orthorhombic yttrium iridium germanide Y6Ir2Ge (Immm); DFT-r2SCAN; permittivity at 633 nm (ε1): 0.92; permittivity at 633 nm (ε2): 19
triclinic Al1 C4 Cs2 Ga1 O12 (P-1); G0W0+BSE; binding energy of the lowest direct exciton: 2.198 eV; refractive index at 589 nm with excitons: 1.644